A chlorine substitutional on sulfur (Cl_S) in SrY2S4 (Cmcm, No. 63) (4c site (0, 0.45, 0.25), most favorable growth conditions for this defect) was studied in r²SCAN+rVV10 with HSE06 band edges, where its formation energy with Fermi level at valence band top (charge +1) equals -2.31 eV and its formation energy with Fermi level at valence band top (charge 0) equals -0.09 eV.
Within r²SCAN with HSE06 band edges, a Zn-on-K antisite defect in Ruddlesden-Popper K<sub>3</sub>Zn<sub>2</sub>F<sub>7</sub> (4e site, x = 0, y = 0, z = 0.18, in the growth limit that most favours the defect) is found to have a formation energy with Fermi level at valence band top (charge +1) of -2.30 eV, a formation energy with Fermi level at valence band top (charge 0) of 2.54 eV and a formation energy with Fermi level at valence band top (charge -1) of 6.90 eV.
Within r²SCAN with HSE06 band edges, O vacancy in Li2Mg2(SO4)3 (Pbcn) (site 8d at 0.18 0.17 0.74, in the growth that favours it most) (remark: further charges may be stable) is found to have a formation energy with Fermi level at valence band top (charge +2) of -1.85 eV, a formation energy with Fermi level at valence band top (charge +1) of -0.47 eV and a formation energy with Fermi level at valence band top (charge 0) of 1.18 eV.
Within r²SCAN with HSE06 band edges, Fe on Ga's site in Ga3AlP4 (P-43m) (in the growth that favours it most) is found to have a formation energy with Fermi level at valence band top (charge +2) of 2.48 eV, a formation energy with Fermi level at valence band top (charge +1) of 1.79 eV, a formation energy with Fermi level at valence band top (charge 0) of 1.57 eV, a formation energy with Fermi level at valence band top (charge -1) of 2.62 eV and a formation energy with Fermi level at valence band top (charge -2) of 4.79 eV.
Se vacancy in MgHg3Se4 (P-43m) (in the growth that favours it most) was studied in r²SCAN+rVV10 with HSE06 band edges (remark: further charges may be stable), where its formation energy with Fermi level at valence band top (charge +2) equals 0.01 eV and its formation energy with Fermi level at valence band top (charge 0) equals 1.34 eV.
Within r²SCAN with HSE06 band edges, a chlorine substitutional on sulfur (Cl_S) in B3 MgS (optimal growth conditions for forming the defect) (remark: further charges may be stable) is found to have a formation energy with Fermi level at valence band top (charge +1) of -2.56 eV and a formation energy with Fermi level at valence band top (charge -1) of 6.84 eV.
A cerium substitutional on tin (Ce_Sn) in MgSn2O3 (Pnma, No. 62) (4c site (0.36, 0.25, 0.83), most favorable growth conditions for this defect) was studied in r²SCAN with HSE06 band edges, where its formation energy with Fermi level at valence band top (charge +2) equals 1.53 eV, its formation energy with Fermi level at valence band top (charge +1) equals 1.25 eV, its formation energy with Fermi level at valence band top (charge 0) equals 2.81 eV, its formation energy with Fermi level at valence band top (charge -1) equals 4.15 eV and its formation energy with Fermi level at valence band top (charge -2) equals 6.13 eV.
Within r²SCAN with HSE06 band edges, a phosphorus antisite on the tin site (P_Sn) in chalcopyrite ZnSnP2 (I-42d, No. 122) (optimal growth conditions for forming the defect) is found to have a formation energy with Fermi level at valence band top (charge +1) of 0.32 eV, a formation energy with Fermi level at valence band top (charge 0) of 1.58 eV and a formation energy with Fermi level at valence band top (charge -1) of 3.12 eV.
Within r²SCAN with HSE06 band edges, an oxygen substitutional on sulfur (O_S) in B3 BeS (optimal growth conditions for forming the defect) is found to have a formation energy with Fermi level at valence band top (charge 0) of 1.80 eV and a formation energy with Fermi level at valence band top (charge -1) of 6.34 eV.
N on O's site in CsOH (Pnma) (in the growth that favours it most) was studied in r²SCAN with HSE06 band edges, where its formation energy with Fermi level at valence band top (charge +1) equals 0.92 eV, its formation energy with Fermi level at valence band top (charge 0) equals 2.29 eV and its formation energy with Fermi level at valence band top (charge -1) equals 5.74 eV.
Within r²SCAN with HSE06 band edges, Ba on K's site in KHfS2F (P21/m) (in the growth that favours it most) (remark: further charges may be stable) is found to have a formation energy with Fermi level at valence band top (charge +1) of -2.23 eV.
P vacancy in Ga4AsP3 (P-43m) (in the growth that favours it most) was studied in r²SCAN with HSE06 band edges, where its formation energy with Fermi level at valence band top (charge -3) equals 7.36 eV.
A nitrogen substitutional on oxygen (N_O) in 9R-BaSiO3 (Wyckoff position 9e (0.5, 0, 0), at the chemical potential limit most favorable to the defect) was studied in r²SCAN with HSE06 band edges, where its formation energy with Fermi level at valence band top (charge +1) equals 1.02 eV, its formation energy with Fermi level at valence band top (charge 0) equals 2.12 eV and its formation energy with Fermi level at valence band top (charge -1) equals 3.92 eV.
A selenium vacancy (V_Se) in LiMg2InSe4 (Pmn21, No. 31) (4b site (0.25, 0.33, 0.12), under growth conditions most favorable to the defect) was studied in r²SCAN+rVV10 with HSE06 band edges (remark: further charges may be stable), where its formation energy with Fermi level at valence band top (charge +2) equals -0.91 eV, its formation energy with Fermi level at valence band top (charge +1) equals 0.46 eV and its formation energy with Fermi level at valence band top (charge 0) equals 1.74 eV.
Within r²SCAN with HSE06 band edges, an antimony vacancy (V_Sb) in Sr2ScSbO6 (P21/c, No. 14) (optimal growth conditions for forming the defect) (remark: further charges may be stable) is found to have a formation energy with Fermi level at valence band top (charge +3) of 1.84 eV, a formation energy with Fermi level at valence band top (charge +2) of 3.88 eV, a formation energy with Fermi level at valence band top (charge +1) of 5.78 eV, a formation energy with Fermi level at valence band top (charge 0) of 7.31 eV, a formation energy with Fermi level at valence band top (charge -1) of 9.00 eV and a formation energy with Fermi level at valence band top (charge -2) of 11.40 eV.
A magnesium substitutional on bismuth (Mg_Bi) in BiO(IO3) (Pca21, No. 29) (chemical potential limit: equilibrium with host decomposition phases) was studied in r²SCAN+rVV10 with HSE06 band edges, where its formation energy with Fermi level at valence band top (charge -1) equals 3.14 eV.
Within r²SCAN with HSE06 band edges, a magnesium substitutional on gallium (Mg_Ga) in LaGaOS2 (Pbcm, No. 57) (optimal growth conditions for forming the defect) (remark: further charges may be stable) is found to have a formation energy with Fermi level at valence band top (charge -1) of 1.60 eV.
Within r²SCAN with HSE06 band edges, a barium vacancy (V_Ba) in Ba3Hf2O7 (I4/mmm, No. 139) (Wyckoff position 4e (0, 0, 0.19), at the chemical potential limit most favorable to the defect) is found to have a formation energy with Fermi level at valence band top (charge +2) of 4.19 eV, a formation energy with Fermi level at valence band top (charge -1) of 4.73 eV and a formation energy with Fermi level at valence band top (charge -2) of 5.77 eV.
Within r²SCAN with HSE06 band edges, a titanium substitutional on tantalum (Ti_Ta) in ScTaO4 (Pnc2, No. 30) (optimal growth conditions for forming the defect) is found to have a formation energy with Fermi level at valence band top (charge +1) of 0.95 eV, a formation energy with Fermi level at valence band top (charge 0) of 1.69 eV, a formation energy with Fermi level at valence band top (charge -1) of 2.77 eV and a formation energy with Fermi level at valence band top (charge -2) of 7.46 eV.
A chromium substitutional on gallium (Cr_Ga) in Ga4SnO7 (Pmn21, No. 31) (4b site (0.24, 0.68, 0.02), under growth conditions most favorable to the defect) was studied in r²SCAN with HSE06 band edges (remark: further charges may be stable), where its formation energy with Fermi level at valence band top (charge +2) equals -0.85 eV, its formation energy with Fermi level at valence band top (charge +1) equals -0.48 eV, its formation energy with Fermi level at valence band top (charge 0) equals 1.08 eV and its formation energy with Fermi level at valence band top (charge -1) equals 4.76 eV.
Within r²SCAN with HSE06 band edges, a phosphorus vacancy (V_P) in Cd2GeSiP4 (I-4, No. 82) (optimal growth conditions for forming the defect) is found to have a formation energy with Fermi level at valence band top (charge +3) of 1.42 eV, a formation energy with Fermi level at valence band top (charge +2) of 1.39 eV, a formation energy with Fermi level at valence band top (charge +1) of 1.37 eV, a formation energy with Fermi level at valence band top (charge 0) of 2.18 eV, a formation energy with Fermi level at valence band top (charge -1) of 3.05 eV and a formation energy with Fermi level at valence band top (charge -2) of 4.95 eV.
H vacancy in Na2Li(NH2)3 (P42/m) (site 8k at 0.24 0.31 0.43, in equilibrium with the phases into which the crystal would decompose) was studied in r²SCAN with HSE06 band edges, where its formation energy with Fermi level at valence band top (charge 0) equals 1.75 eV and its formation energy with Fermi level at valence band top (charge -1) equals 3.94 eV.
A zinc substitutional on lithium (Zn_Li) in LiCuCO3 (P21/c, No. 14) (optimal growth conditions for forming the defect) was studied in r²SCAN with HSE06 band edges, where its formation energy with Fermi level at valence band top (charge +1) equals 0.43 eV, its formation energy with Fermi level at valence band top (charge 0) equals 2.95 eV, its formation energy with Fermi level at valence band top (charge -1) equals 4.69 eV, its formation energy with Fermi level at valence band top (charge -2) equals 7.54 eV and its formation energy with Fermi level at valence band top (charge -3) equals 9.98 eV.
Within r²SCAN with HSE06 band edges, a neodymium vacancy (V_Nd) in Ruddlesden–Popper Nd2Ti2O5S2 (optimal growth conditions for forming the defect) (remark: further charges may be stable) is found to have a formation energy with Fermi level at valence band top (charge +1) of 2.25 eV, a formation energy with Fermi level at valence band top (charge -1) of 4.35 eV and a formation energy with Fermi level at valence band top (charge -3) of 5.65 eV.
Within r²SCAN with HSE06 band edges, a tantalum self-interstitial (Ta_i) in wolframite-type GaTaO4 (optimal growth conditions for forming the defect) (remark: further charges may be stable) is found to have a formation energy with Fermi level at valence band top (charge +1) of 2.22 eV and a formation energy with Fermi level at valence band top (charge 0) of 6.37 eV.
B on Ge's site in Ba2GaGeN (P21/m) (in the growth that favours it most) was studied in r²SCAN+rVV10 with HSE06 band edges, where its formation energy with Fermi level at valence band top (charge +1) equals 4.43 eV, its formation energy with Fermi level at valence band top (charge 0) equals 4.05 eV and its formation energy with Fermi level at valence band top (charge -1) equals 4.41 eV.
An oxygen antisite on the bromine site (O_Br) in Ba2(BO3)Br (P-3m1, No. 164) (optimal growth conditions for forming the defect) was studied in r²SCAN with HSE06 band edges, where its formation energy with Fermi level at valence band top (charge 0) equals 1.47 eV and its formation energy with Fermi level at valence band top (charge -1) equals 2.85 eV.
A vanadium substitutional on copper in CuCdAlTe3 (Cm, No. 8) (optimal growth conditions for forming the defect) was studied in r²SCAN+rVV10 with HSE06 band edges, where its formation energy with Fermi level at valence band top (charge +2) equals 1.20 eV, its formation energy with Fermi level at valence band top (charge +1) equals 1.06 eV, its formation energy with Fermi level at valence band top (charge 0) equals 2.22 eV and its formation energy with Fermi level at valence band top (charge -1) equals 4.09 eV.
Nb on Th's site in Rb2SrThS4 (P2/m) (in the growth that favours it most) was studied in r²SCAN+rVV10 with HSE06 band edges (remark: further charges may be stable), where its formation energy with Fermi level at valence band top (charge +1) equals -0.03 eV, its formation energy with Fermi level at valence band top (charge 0) equals 1.54 eV, its formation energy with Fermi level at valence band top (charge -1) equals 4.11 eV and its formation energy with Fermi level at valence band top (charge -2) equals 7.33 eV.